Computed values

Crystal  Symmetry  Method  Result
orthorhombic Mg5InGa2  No. 44  r2SCAN meta-GGA  volume of the conventional unit cell (Z = 2) 328.3 Å³; volume per atom 20.52 Å³
orthorhombic GeSiO4  No. 65  SevenNet-0 (machine-learned potential)  volume of the conventional unit cell 106.4 Å³; number of formula units Z 2; volume per atom 8.865 Å³
orthorhombic CaAu2SiSe4  No. 23  HSE06 hybrid DFT  volume of the conventional unit cell (Z = 2) 444.0 Å³
rhombohedral BaHf(BO3)2  No. 167  DFT (PBEsol)  volume of the conventional unit cell (hexagonal axes) 772.2 Å³; number of atoms in the cell 60
trigonal SrPbWO6  No. 149  r2SCAN meta-GGA  volume of the conventional unit cell (9 atoms) 136.5 Å³; volume per atom 15.17 Å³
tetragonal LaRhSi3  No. 107  r2SCAN meta-GGA  volume of the conventional unit cell 180.1 Å³; number of formula units Z 2; volume per atom 18.01 Å³
LaNiSi2  R3m  r2SCAN+rVV10  volume of the conventional unit cell (hexagonal axes, Z = 3) 222.2 Å³
hexagonal Cd3Se2Te  No. 186  r2SCAN meta-GGA  volume of the conventional unit cell (12 atoms) 371.7 Å³
rhombohedral CaMgPtGaO6  No. 146  DFT (PBEsol)  volume of the conventional unit cell (hexagonal axes, 30 atoms) 326.1 Å³
tetragonal Au4Al  No. 128  r2SCAN meta-GGA  volume of the conventional unit cell (20 atoms) 372.4 Å³
rhombohedral CAl4Br6O  No. 160  r2SCAN+D3(BJ)  volume of the conventional unit cell (hexagonal axes, 36 atoms) 1060 Å³
trigonal Ba2C6F3  No. 164  r2SCAN meta-GGA  volume of the conventional unit cell 142.1 Å³; number of formula units Z 1